Compound; Symmetry; Method; Result
B1 sodium bromide; -; PET-OMAD-S (machine-learned potential); "conventional cell volume 208.9 Å³; number of atoms in the cell 8"
monoclinic VSCl; C2/m, monoclinic; r2SCAN+rVV10; "conventional cell volume (Z = 4) 220.2 Å³; volume per atom 18.35 Å³"
monoclinic CaMnS2O8; C2/m, monoclinic; PBEsol; "conventional cell volume 308.7 Å³; number of atoms in the cell 24; volume per atom 12.86 Å³"
orthorhombic ZrCoGa2; Cmcm, orthorhombic; PBEsol; conventional cell volume (Z = 4) 238.9 Å³
monoclinic Cs2CeHo2S6; C2/m, monoclinic; r2SCAN+rVV10; conventional cell volume (Z = 2) 680.2 Å³
LaInTeSe; R3m; SevenNet-0 (machine-learned potential); "conventional cell volume (hexagonal axes, 12 atoms) 412.2 Å³; volume per atom 34.35 Å³"
trigonal AlAsGeSe; P3m1, trigonal; HSE06+D3; "conventional cell volume 99.90 Å³; number of atoms in the cell 4; volume per atom 24.97 Å³"
MnPd15Au4; P4/mmm; r2SCAN; "conventional cell volume 308.4 Å³; number of atoms in the cell 20"
NbNi6Ge; P-6m2; r2SCAN; "conventional cell volume 92.34 Å³; number of formula units Z 1"
tetragonal BePbSb2; I-42d, tetragonal; r2SCAN; conventional cell volume (16 atoms) 469.5 Å³
monoclinic Mg2Cd2HgTe5; Cm, monoclinic; PET-MAD-S 1.6 (machine-learned potential); conventional cell volume (20 atoms) 692.3 Å³
Ta4GeAlC2; P-6m2; PBE; "conventional cell volume 115.3 Å³; number of atoms in the cell 8"
orthorhombic In3AlPSb3; Pmm2, orthorhombic; PBE; "conventional cell volume 257.5 Å³; number of formula units Z 1"
rhombohedral KGdO2; R-3m, rhombohedral; PBE; "conventional cell volume (hexagonal axes) 204.2 Å³; number of formula units Z 3"
Ce2BiO2; I4/mmm; WC; conventional cell volume (Z = 2) 203.2 Å³
rhombohedral Li3MgZn; R3m, rhombohedral; r2SCAN; "conventional cell volume (hexagonal axes, 15 atoms) 258.4 Å³; volume per atom 17.23 Å³"
YMn2CP; Cmcm; r2SCAN; "conventional cell volume 280.0 Å³; number of atoms in the cell 20"
monoclinic Cu6Al2CrTiO10; Cm, monoclinic; r2SCAN+U; "conventional cell volume 431.2 Å³; number of formula units Z 2; volume per atom 10.78 Å³"
Sc2RuPd; Fm-3m; LAK; "conventional cell volume 284.6 Å³; number of atoms in the cell 16"
tetragonal V5RhAl2; P-4m2, tetragonal; MACE-MPA-0 (machine-learned potential); conventional cell volume (Z = 1) 110.2 Å³
orthorhombic MoPtPd; Imm2, orthorhombic; r2SCAN; conventional cell volume (Z = 2) 89.97 Å³
trigonal Be5CdTe6; P31m, trigonal; PBEsol; conventional cell volume (12 atoms) 284.4 Å³
rhombohedral CoPtNi5; R3m, rhombohedral; MACE-MPA-0 (machine-learned potential); "conventional cell volume (hexagonal axes) 250.1 Å³; number of formula units Z 3; volume per atom 11.91 Å³"
tetragonal Hf2FeNi; P4/mmm, tetragonal; r2SCAN; conventional cell volume (4 atoms) 63.12 Å³
K2Li2ZrTe4; C222; r2SCAN+D3(BJ)-ATM; conventional cell volume (Z = 2) 606.7 Å³
cubic Mg3ZnO4; Pm-3m, cubic; PBEsol; "conventional cell volume 75.58 Å³; number of formula units Z 1; volume per atom 9.448 Å³"
tetragonal NiAl4Sn; P4/mmm, tetragonal; LAK; conventional cell volume (6 atoms) 113.0 Å³
orthorhombic Ba2Ta2O7; Imma, orthorhombic; vdW-DF2; "conventional cell volume 695.9 Å³; number of formula units Z 4"
rhombohedral Ba4OF3; R-3m, rhombohedral; r2SCAN; "conventional cell volume (hexagonal axes) 531.1 Å³; number of atoms in the cell 24"
hexagonal Nb2BP; P63/mmc, hexagonal; LDA; conventional cell volume (8 atoms) 108.8 Å³
trigonal Ga3PAsSb; P3m1, trigonal; HISS; conventional cell volume (Z = 2) 281.5 Å³
rhombohedral MgCdS2; R-3m, rhombohedral; r2SCAN; "conventional cell volume (hexagonal axes) 227.9 Å³; number of formula units Z 3"